First-principles data

Calculations on C10H12F6O6 (P21/c) with r²SCAN+rVV10 yield an energy above the ground-state hull of 234 meV per atom, a crystal binding energy relative to isolated atoms of 4.60 eV/atom and a mass density of 1.86 g/cm3.
Calculations on tetragonal SnTiO3 (P4mm) with DFT-r2SCAN yield a cell volume per atom of 13.2 Å3/atom.
With r²SCAN+rVV10, we obtain for Cmcm YSi(010) on Pna21 ZnCl2(010) (remark: this method failed a lab check: work of separation) a work per unit area to separate the interface into two free surfaces of 1.37 J m⁻².
Calculations on C9H12N6OS (P-1) with r²SCAN+rVV10 yield a hole mass 9° off [101] of 3.0 m₀, a hole mass 3° off [11−1] of 7.0 m₀ and a hole mass m_h at 24° off the b-axis of 18 m₀.
With r²SCAN+rVV10, we obtain for AlSe (P-6m2) an effective mass of conduction electrons within the a–b plane of 0.49 m₀ and a conduction-band effective mass along c of 1.5 m₀.
With DFT-r2SCAN, we obtain for Sc8AsTe4Se3 (R-3m) an average net Bader charge per Sc atom of 1.56 e, an average net Bader charge per As atom of -2.04 e, an average net Bader charge per Te atom of -1.36 e and an average net Bader charge per Se atom of -1.66 e.
Calculations on TiN (100) [Fm-3m] covered by LuMg (100) [Pm-3m] with r²SCAN+rVV10 yield a work per unit area to separate the interface into two free surfaces of 2.06 J m⁻², a shortest film–substrate distance of 2.24 Å and a contact potential of 0.406 eV.
Calculations on Mg2SnO4 (Pbam) (600 K) with DFT-r2SCAN yield a frequency at which the normalised accumulated lattice thermal conductivity for 100 nm crystallites reaches 50% of 123 1/cm and a frequency at which the normalised accumulated lattice thermal conductivity for 100 nm crystallites reaches 90% of 384 1/cm.
Calculations on C8H16N2O12Se2V2 (P-1) with r²SCAN+rVV10 yield an energy above the ground-state hull of 217 meV per atom, a crystal binding energy relative to isolated atoms of 4.57 eV/atom and a mass density of 2.41 g/cm3.
With DFT-r2SCAN, we obtain for AuCu3-type YIn3 (Pm-3m) a root-mean-square Fermi velocity of 0.88 ×10⁶ m/s, an ω_log of 11 meV, a coupling-weighted RMS phonon energy of 13 meV, a product λ⟨ω²⟩ of electron-phonon coupling strength and mean-square phonon energy of 89 meV², a phonon energy at 50% of the integrated e-ph coupling strength λ of 12 meV and a ħω_max of 21 meV.
With DFT-r2SCAN, we obtain for the (001) surface of V6MoMn (P4/mmm) (ending in 2 V over VMo) an E_vac − E_F of 3.53 eV.
With DFT-r2SCAN, we obtain for Nb2MnFe5B2 (P4/mbm) an electric field gradient (EFG) V_zz at niobium nuclei of 3.58 ×10²¹ V/m², an EFG asymmetry (Nb) of 0.77, an absolute value of eQV_zz/h at the niobium nucleus of 27.7 MHz, a Nb NQR frequency ν_NQR (highest line) of 4.38 MHz, an electric field gradient (EFG) V_zz at manganese nuclei of -1.05 ×10²¹ V/m² and an EFG asymmetry (Mn) of 0.80.